DFT results

1. Pd15AgBi4 (P4/mmm, #123): DFT-r2SCAN imaginary dielectric function ε2 (interband only) at 3 eV 12, imaginary dielectric function ε2 (interband only) at 5 eV 6.6
2. La2IrPd3In2 (P3m1, #156): DFT-r2SCAN imaginary dielectric function ε2 (interband only) at 3 eV 9.5, imaginary dielectric function ε2 (interband only) at 5 eV 7.3
3. Ag9ZnIn2 (P4/mmm, #123): DFT-r2SCAN imaginary dielectric function ε2 (interband only) at 0.5 eV 71, imaginary dielectric function ε2 (interband only) at 0.75 eV 35, imaginary dielectric function ε2 (interband only) at 1 eV 15, imaginary dielectric function ε2 (interband only) at 1.25 eV 11, imaginary dielectric function ε2 (interband only) at 1.5 eV 13, imaginary dielectric function ε2 (interband only) at 2 eV 6.3
4. Sc2Pd4ZnSn (R-3m, #166): DFT-r2SCAN imaginary dielectric function ε2 (interband only) at 3 eV 10, imaginary dielectric function ε2 (interband only) at 5 eV 11
5. Mg2Al3Si2 (C2/m): DFT-r2SCAN imaginary dielectric function ε2 (interband only) at 0.5 eV 71, imaginary dielectric function ε2 (interband only) at 0.75 eV 57, imaginary dielectric function ε2 (interband only) at 1 eV 48, imaginary dielectric function ε2 (interband only) at 1.25 eV 47, imaginary dielectric function ε2 (interband only) at 1.5 eV 57, imaginary dielectric function ε2 (interband only) at 2 eV 36
6. Sr8Au3In4N5 (Immm): DFT-r2SCAN imaginary dielectric function ε2 (interband only) at 0.5 eV 3.0, imaginary dielectric function ε2 (interband only) at 0.75 eV 2.1, imaginary dielectric function ε2 (interband only) at 1 eV 3.5, imaginary dielectric function ε2 (interband only) at 1.25 eV 8.2, imaginary dielectric function ε2 (interband only) at 1.5 eV 12, imaginary dielectric function ε2 (interband only) at 2 eV 13
7. Sc3Pt4 (R-3, #148): DFT-r2SCAN imaginary dielectric function ε2 (interband only) at 3 eV 13, imaginary dielectric function ε2 (interband only) at 5 eV 11
8. Mn2NbAl (P4/mmm): DFT-r2SCAN imaginary dielectric function ε2 (interband only) at 0.5 eV 35, imaginary dielectric function ε2 (interband only) at 0.75 eV 37, imaginary dielectric function ε2 (interband only) at 1 eV 31, imaginary dielectric function ε2 (interband only) at 1.25 eV 25, imaginary dielectric function ε2 (interband only) at 1.5 eV 22, imaginary dielectric function ε2 (interband only) at 2 eV 18
9. Fe3Al2Ge (P63/mmc, #194): DFT-r2SCAN imaginary dielectric function ε2 (interband only) at 3 eV 18, imaginary dielectric function ε2 (interband only) at 5 eV 15
10. Zr9Mo4P (P63/mmc): DFT-r2SCAN imaginary dielectric function ε2 (interband only) at 0.5 eV 87, imaginary dielectric function ε2 (interband only) at 0.75 eV 62, imaginary dielectric function ε2 (interband only) at 1 eV 46, imaginary dielectric function ε2 (interband only) at 1.25 eV 37, imaginary dielectric function ε2 (interband only) at 1.5 eV 37, imaginary dielectric function ε2 (interband only) at 2 eV 28
11. Nb8C2N (C2/m, #12): DFT-r2SCAN imaginary dielectric function ε2 (interband only) at 0.5 eV 63, imaginary dielectric function ε2 (interband only) at 0.75 eV 52, imaginary dielectric function ε2 (interband only) at 1 eV 43, imaginary dielectric function ε2 (interband only) at 1.25 eV 35, imaginary dielectric function ε2 (interband only) at 1.5 eV 31, imaginary dielectric function ε2 (interband only) at 2 eV 25
12. Ti4C3P (P63/mmc): DFT-r2SCAN imaginary dielectric function ε2 (interband only) at 0.5 eV 18, imaginary dielectric function ε2 (interband only) at 0.75 eV 25, imaginary dielectric function ε2 (interband only) at 1 eV 31, imaginary dielectric function ε2 (interband only) at 1.25 eV 35, imaginary dielectric function ε2 (interband only) at 1.5 eV 25, imaginary dielectric function ε2 (interband only) at 2 eV 17